Calculated properties

formula; symmetry; theory; energy of mixing ΔE_mix (reference states: Li2PbGeSe4 and Li2PbGeS4, both in space group I-42m) [meV per atom]
Li2PbGeSe3S; Cm; MS0; -1.560